* rhombohedral VCrSc2O6 (space group R3, no. 146): r2SCAN+U abs(C_Q) for V 10.1 MHz, highest nuclear quadrupole resonance frequency of vanadium 2.17 MHz
* orthorhombic TaZrB2 (space group Amm2, no. 38): r²SCAN abs(C_Q) for Ta 919 MHz, highest nuclear quadrupole resonance frequency of tantalum 197 MHz
* triclinic C15H13BrO5S (space group P-1, no. 2): r2SCAN+rVV10 abs(C_Q) for Br 569 MHz, highest nuclear quadrupole resonance frequency of bromine 285 MHz
* triclinic CsNaFe9P6O24F2 (space group P-1, no. 2): r2SCAN+U abs(C_Q) for Na 2.25 MHz, highest nuclear quadrupole resonance frequency of sodium 1.23 MHz, electric field gradient (EFG) V_zz at fluorine nuclei -5.31 ×10²¹ V/m², asymmetry parameter of the electric field gradient at F 0.64
* monoclinic VCrGdO6 (space group Cc, no. 9): r2SCAN+U abs(C_Q) for Cr 27.4 MHz, highest nuclear quadrupole resonance frequency of chromium 13.8 MHz, electric field gradient (EFG) V_zz at vanadium nuclei 4.44 ×10²¹ V/m², asymmetry parameter of the electric field gradient at V 0.95, abs(C_Q) for V 5.58 MHz, highest nuclear quadrupole resonance frequency of vanadium 1.08 MHz
* beta-LiUO6As (space group P-1, no. 2): r²SCAN abs(C_Q) for As 11.3 MHz, highest nuclear quadrupole resonance frequency of arsenic 5.66 MHz
* triclinic TiK2Si6O15 (space group P-1, no. 2): r²SCAN abs(C_Q) for Ti 12.2 MHz, highest nuclear quadrupole resonance frequency of titanium 2.57 MHz
* hexagonal CrBeCe3S7 (space group P6_3, no. 173): r²SCAN abs(C_Q) for Cr 2.97 MHz, highest nuclear quadrupole resonance frequency of chromium 1.49 MHz
* rhombohedral ordered Sr0.75Ca0.25Si2 (space group R32, no. 155): r²SCAN abs(C_Q) for Ca 1.67 MHz, highest nuclear quadrupole resonance frequency of calcium 0.359 MHz
* monoclinic LaSr3Ba2Te6 (space group C2/m, no. 12): r2SCAN+rVV10 abs(C_Q) for La 4.28 MHz, highest nuclear quadrupole resonance frequency of lanthanum 0.908 MHz
* tetragonal Pt3NiBa2Sb4 (space group P-4m2, no. 115): r²SCAN abs(C_Q) for Ni 3.02 MHz, highest nuclear quadrupole resonance frequency of nickel 1.51 MHz
* HoPdGa2 (space group Cmcm): r²SCAN abs(C_Q) for Ga 15.7 MHz, highest nuclear quadrupole resonance frequency of gallium 7.94 MHz
* rhombohedral Zn2Mg4Ca (space group R-3m, no. 166): r²SCAN abs(C_Q) for Zn 7.47 MHz, highest nuclear quadrupole resonance frequency of zinc 2.24 MHz
* CaGaTeO6 (space group P-31c): r²SCAN abs(C_Q) for O 4.87 MHz, highest nuclear quadrupole resonance frequency of oxygen 1.38 MHz
* hexagonal Ga6Ni3La2 (space group P-62m, no. 189): r²SCAN abs(C_Q) for Ni 5.79 MHz, highest nuclear quadrupole resonance frequency of nickel 2.90 MHz
* NaSbH2Cl8 (space group C2/m): r2SCAN+rVV10 abs(C_Q) for Sb 52.6 MHz, highest nuclear quadrupole resonance frequency of antimony 15.8 MHz, electric field gradient (EFG) V_zz at hydrogen nuclei 2.27 ×10²¹ V/m², asymmetry parameter of the electric field gradient at H 0.03, abs(C_Q) for H 0.157 MHz, highest nuclear quadrupole resonance frequency of hydrogen 0.119 MHz
* cubic Ru3MgSr4O12 (space group Im-3m, no. 229): r²SCAN abs(C_Q) for Mg 1.98 MHz, highest nuclear quadrupole resonance frequency of magnesium 0.595 MHz, electric field gradient (EFG) V_zz at ruthenium nuclei -15.1 ×10²¹ V/m², asymmetry parameter of the electric field gradient at Ru 0.57, abs(C_Q) for Ru 168 MHz, highest nuclear quadrupole resonance frequency of ruthenium 47.8 MHz
* monoclinic VPb2OF6 (space group C2/c, no. 15): r2SCAN+U abs(C_Q) for O 0.856 MHz, highest nuclear quadrupole resonance frequency of oxygen 0.251 MHz
* tetragonal FeVTi2 (space group P4/mmm, no. 123): r²SCAN abs(C_Q) for V 4.94 MHz, highest nuclear quadrupole resonance frequency of vanadium 1.06 MHz, electric field gradient (EFG) V_zz at iron nuclei -3.32 ×10²¹ V/m², asymmetry parameter of the electric field gradient at Fe 0.00
* C8H9CuN5O3S (space group P-1): r2SCAN+rVV10 abs(C_Q) for S 31.0 MHz, highest nuclear quadrupole resonance frequency of sulfur 15.5 MHz
* tetragonal GaRh6Ti (space group P4/mmm, no. 123): r²SCAN abs(C_Q) for Ga 2.58 MHz, highest nuclear quadrupole resonance frequency of gallium 1.29 MHz
* monoclinic LiMnCO7S (space group P2_1, no. 4): r2SCAN+U abs(C_Q) for S 4.38 MHz, highest nuclear quadrupole resonance frequency of sulfur 2.32 MHz
* YSc(BO3)2 (space group R-3): r²SCAN abs(C_Q) for O 3.44 MHz, highest nuclear quadrupole resonance frequency of oxygen 0.921 MHz
* monoclinic Ga2Au8Cr (space group C2/m, no. 12): r²SCAN abs(C_Q) for Ga 18.0 MHz, highest nuclear quadrupole resonance frequency of gallium 10.0 MHz
* hexagonal Al2NiHf6 (space group P-62m, no. 189): r²SCAN abs(C_Q) for Al 11.0 MHz, highest nuclear quadrupole resonance frequency of aluminum 3.31 MHz
* rhombohedral Ga12Pd6Sr (space group R-3m, no. 166): r²SCAN abs(C_Q) for Pd 15.2 MHz, highest nuclear quadrupole resonance frequency of palladium 4.28 MHz
* orthorhombic calcium indium sulfide (space group Cmcm, no. 63): r²SCAN abs(C_Q) for In 225 MHz, highest nuclear quadrupole resonance frequency of indium 37.4 MHz
* monoclinic BaCoP2O8 (space group C2/m, no. 12): r2SCAN+U abs(C_Q) for Co 118 MHz, highest nuclear quadrupole resonance frequency of cobalt 25.1 MHz, electric field gradient (EFG) V_zz at phosphorus nuclei -2.09 ×10²¹ V/m², asymmetry parameter of the electric field gradient at P 0.34
* tetragonal Ga2In2Ba (space group I4/mmm, no. 139): r²SCAN abs(C_Q) for In 186 MHz, highest nuclear quadrupole resonance frequency of indium 31.0 MHz, electric field gradient (EFG) V_zz at gallium nuclei -1.28 ×10²¹ V/m², asymmetry parameter of the electric field gradient at Ga 0.00, abs(C_Q) for Ga 5.29 MHz, highest nuclear quadrupole resonance frequency of gallium 2.64 MHz
* rhombohedral K2PdO6H6 (space group R-3, no. 148): r²SCAN abs(C_Q) for O 8.64 MHz, highest nuclear quadrupole resonance frequency of oxygen 2.45 MHz, electric field gradient (EFG) V_zz at hydrogen nuclei 3.70 ×10²¹ V/m², asymmetry parameter of the electric field gradient at H 0.07, abs(C_Q) for H 0.256 MHz, highest nuclear quadrupole resonance frequency of hydrogen 0.196 MHz
* monoclinic SnGaIrCa (space group C2/m, no. 12): r²SCAN abs(C_Q) for Ga 37.9 MHz, highest nuclear quadrupole resonance frequency of gallium 19.1 MHz, electric field gradient (EFG) V_zz at tin nuclei 16.5 ×10²¹ V/m², asymmetry parameter of the electric field gradient at Sn 0.01
* tetragonal CuTi4Zr (space group P4/mmm, no. 123): r²SCAN abs(C_Q) for Cu 23.0 MHz, highest nuclear quadrupole resonance frequency of copper 11.5 MHz